GGA-PBEsol predicts that ScMoN$_3$ (space group No. 40) (+4.5% biaxial strain parallel to (100), zero out-of-plane strain) has a lowest optical-branch frequency at the BZ center (negative for an imaginary mode) of -135.7 cm^-1.

EAM (force field) predicts that Co$_5$Al$_7$ (space group No. 38) has a lowest optical-branch frequency at the BZ center (negative for an imaginary mode) of 81.63 cm^-1.

r2SCAN meta-GGA predicts that the rubidium strontium thallium chloride RbSrTlCl6 (space group No. 149) has a lowest optical-branch frequency at the BZ center (negative for an imaginary mode) of 14.01 cm^-1, a mean high-frequency relative permittivity of 2.600, a directionally averaged long-wavelength refractive index of 1.613 and a birefringence Δn (n$_e$ − n$_o$) of -0.075.

r2SCAN meta-GGA predicts that ZrIn2 (space group Cmmm) has a volume of 22.2 Å³ per atom.

r2SCAN meta-GGA gives the (010) surface of La$_3$Co$_2$Sn$_7$ (space group No. 65) (2 Sn termination above Co) a work function Φ of 4.48 eV.

GGA-PBEsol predicts that K$_4$Li$_3$AgSe$_4$ (space group No. 121) (remark: doubtful) has a reciprocal of the direction-averaged inverse hole effective mass of 0.667 mₑ.

r2SCAN+rVV10 gives orthorhombic MoO$_3$(100) covered by fcc Ag(110) a minimum distance across the interface d$_{min}$ of 2.17 Å and an interface dipole potential of -2.42 eV.

HSE06 hybrid DFT gives the (110) surface of HfTi$_4$C$_2$N$_3$ (space group No. 107) (6.5 Å thick) a work function Φ of 2.91 eV.

r2SCAN meta-GGA predicts that Ca$_2$TiO$_4$ (space group No. 62) has a square root of the 1D mean-square displacement of O at 0 K of 5.8 pm, a square root of the 1D mean-square displacement of O at 300 K of 8.9 pm, a square root of the 1D mean-square displacement of Ca at 0 K of 4.8 pm, a square root of the 1D mean-square displacement of Ca at 300 K of 8.5 pm, a square root of the 1D mean-square displacement of Ti at 0 K of 4.0 pm and a square root of the 1D mean-square displacement of Ti at 300 K of 7.4 pm.

r2SCAN+rVV10 predicts that LaIBr (space group No. 63) has a basal spacing of the crystal of 6.91 Å and a minimum interatomic separation between neighbouring layers of 4.01 Å.

r2SCAN+rVV10 shifted to the HSE06 gap gives K$_8$H$_3$Br$_4$Cl (space group No. 166) a refractive index in the long-wavelength limit of 1.60, an ε$_{inf}$ of 2.56, a n at 589 nm of 1.63, a birefringence in the long-wavelength limit of 0.005, a refractive-index anisotropy at 589 nm of 0.004 and an Abbe number of 29.

r2SCAN shifted to the HSE06 gap predicts that Cu2HgSiSe3S (space group Cm) has a refractive index in the long-wavelength limit of 2.97, an ε$_{inf}$ of 8.79, a n at 589 nm of 3.21, a birefringence in the long-wavelength limit of 0.123, a refractive-index anisotropy at 589 nm of 0.186 and an energy at which direct absorption first reaches 1 per micrometre of 1.11 eV.

HSE06 hybrid DFT predicts that SrGeOS (space group No. 57) has a theoretical bandgap energy of 3.05 eV.

r2SCAN meta-GGA gives SmZn2Al2 (space group I4/mmm) an electric field gradient V$_{zz}$ at Zn of -0.37 ×10²¹ V/m², an electric field gradient asymmetry η at the zinc nucleus of 0.00, a magnitude of e²qQ/h at the Zn site of 1.08 MHz, a highest Zn NQR frequency of 0.324 MHz, an electric field gradient V$_{zz}$ at Al of -1.51 ×10²¹ V/m² and an electric field gradient asymmetry η at the aluminum nucleus of 0.00.

r2SCAN meta-GGA gives Zr$_2$Rh$_3$In (space group No. 164) an unscreened Drude plasma energy of 3.31 eV, a smallest principal Drude plasma energy ħω_p of 3.26 eV, an energy of the lowest-lying plasmon of 13.24 eV, a percentage of solar radiation absorbed by an opaque slab of 49 %, a VLT (10 nm film) of 31 % and an energy width ΔE of the hyperbolic window of 0.00 eV.

r2SCAN meta-GGA gives SrMg$_2$CrN$_4$ (space group No. 31) a static dielectric constant ε$_0$ of 12.0.

HSE06 hybrid DFT predicts that Ba4N2HI (space group R-3m) has a theoretical minimum direct energy gap of 2.01 eV, a theoretical band gap with SOC of 1.94 eV and a theoretical minimum direct band gap with spin-orbit coupling of 2.00 eV.

GGA-PBEsol predicts that Mo2W2Ir2PtAg (space group Pm) (2 + 2 superlattice) has a density of states N(E) averaged over approximately E$_F$ ± 0.4 eV of 0.572 states/eV per atom.

HISS predicts that Cs2V2Br5Cl (space group Amm2) (remark: not the ground state) has a theoretical bandgap energy of 4.66 eV.

r2SCAN meta-GGA predicts that Li$_2$Nd$_2$Ge$_3$ (space group No. 63) has an elastic tensor component C$_{11}$ of 133 GPa, an elastic tensor component C$_{12}$ of 28.7 GPa, an elastic tensor component C$_{13}$ of 46.1 GPa, an elastic tensor component C$_{22}$ of 152 GPa, an elastic tensor component C$_{23}$ of 28.7 GPa and an elastic tensor component C$_{33}$ of 109 GPa.

r2SCAN meta-GGA gives AgHfPO$_5$ (space group No. 15) a static dielectric constant ε$_0$ of 15.6.

r2SCAN meta-GGA predicts that Rh$_3$As$_2$ (space group No. 115) has a modulus of elasticity in shear of 60.8 GPa, a modulus of elasticity of 165 GPa, a negative ratio of transverse to axial strain of 0.36, a volumetric mass density of 9.86 g/cm3, an incompressibility K of 189 GPa and an A^U of 0.26.

r2SCAN meta-GGA gives PrCuGe2 (space group Cmcm) an elastic tensor component C$_{44}$ of 52.2 GPa, an elastic tensor component C$_{55}$ of 58.5 GPa and an elastic tensor component C$_{66}$ of 55.3 GPa.

r2SCAN meta-GGA predicts that CsCl-type TmTl has a mean net atomic charge of Tm from Bader analysis of 1.40 e and a mean net atomic charge of Tl from Bader analysis of -1.40 e.

r2SCAN with HSE06 band edges gives the $\mathrm{V_{Al}}$ defect in ordered Ga$_{1.5}$Al$_{0.5}$O$_3$ (space group No. 2) a ZPL of the conduction-band-to-defect transition (initial charge state -2) of 1.97 eV, a relaxation energy E$_{rel}$ (electron capture, initial charge -2) of 1.13 eV, an average phonon energy for electron capture in charge state -2 of 59 meV, a lower bound on the HR factor for electron capture at charge -2 of 19.1, a classical electron capture barrier ΔE$_b$ (initial charge -2) of 0.16 eV and a PL peak position for radiative electron capture by the -2 charge state of 0.84 eV.

r2SCAN meta-GGA predicts that Sc$_2$TiAlN (space group No. 123) has a magnitude of e²qQ/h at the Ti site of 61.4 MHz, a highest Ti NQR frequency of 13.2 MHz, an electric field gradient V$_{zz}$ at Al of -0.54 ×10²¹ V/m², an electric field gradient asymmetry η at the aluminum nucleus of 0.00, a magnitude of e²qQ/h at the Al site of 1.91 MHz and a highest Al NQR frequency of 0.574 MHz.

r2SCAN+rVV10 gives C$_6$H$_7$CdI$_2$NO (space group No. 2) an energy above hull (E$_{hull}$) of 239 meV atom⁻¹, an atomisation energy per atom of 4.33 eV per atom, a volumetric mass density of 2.97 g/cm3 and a heat of formation with spin-orbit effects included of -0.193 eV per atom.

r2SCAN+rVV10 predicts that AsPS$_3$ (space group No. 46) has an electron effective mass along [001] of 0.42 mₑ, a m$_e$* along a of 1.3 mₑ and an effective electron mass in the b direction of 1.4 mₑ.

r2SCAN+U predicts that the (010) surface of Ca$_2$ScWO$_6$ (space group No. 14) (O termination above O and Ca) has a site-projected magnetic moment of the outermost W atoms of 0.31 Bohr magnetons.

r2SCAN+rVV10 gives the (001) surface of Li2NbO3 (space group Immm) a work function Φ of 2.74 eV.

r2SCAN+rVV10 predicts that C30H30ClNO6S (space group P1) has an electric field gradient V$_{zz}$ at N of -10.6 ×10²¹ V/m², an electric field gradient asymmetry η at the nitrogen nucleus of 0.15, a magnitude of e²qQ/h at the N site of 5.25 MHz, a highest N NQR frequency of 4.14 MHz, an electric field gradient V$_{zz}$ at S of 4.34 ×10²¹ V/m² and an electric field gradient asymmetry η at the sulfur nucleus of 0.01.

r2SCAN meta-GGA gives Ge8SiC (space group Imm2) a formation energy of 0.26 eV per atom.